Compound, Space group, Functional, Remark, Net moment per formula unit [μB]
K2Cu2Te5, Cmcm, r²SCAN+rVV10, -, 0.00
Y3Al4, Immm, r²SCAN, -, 0.99
Mo2VSnS8, Imm2, rVV10, another spin order may be lower, 1.11
MgWO3, P-1, r²SCAN, -, 0.00
RbIn3Mo12Te5S7, Pm, r²SCAN+rVV10, -, 0.00
Fr4RbAu5, I4/m, r²SCAN, -, 0.00
Sr2Pt7AlP3, I-4m2, r²SCAN, -, 0.00
MnF4, I4/mmm, PBE, -, 3.0
IrCoNiAl, F-43m, r²SCAN, another spin order may be lower, 2.79
Pd5HgP, P4/mmm, r²SCAN, -, 0.00
Ti2Cu3Ga, P4/mmm, r²SCAN+SOC, another spin order may be lower, 1.50
Y3SiTe6, C2/m, r²SCAN+D4, -, 0.00
LuCo3, R-3m, r²SCAN, -, 4.2
1T-VS2, P-3m1, PBE, -, 0.65
Na8GdGa6Ge5O24(CH4)(BH4), P2, r²SCAN, the magnetic order is undecided, 7.00
Pd3Ge, I4/mcm, r²SCAN, -, 0.00
CsBaBiO4, I4mm, r²SCANh, -, 0.00
KRhF6, R-3m, BLYP, other calculations of this phase find no net moment, 2.0
MnC2N2S2, P-1, HSE06, -, 0.00
CoTaNbO6, P42nm, r²SCAN+U, -, 0.00
Cu4O3, I41/amd, MS-B86bl, other calculations of this phase find no net moment, 1.93
MnPt3, I4/mmm, r²SCAN, -, 0.00
MnCo3Ni4Al8, I4/mmm, r²SCAN, another spin order may be lower, 6.34
La3Th, P4/mmm, r²SCAN+rVV10, -, 0.00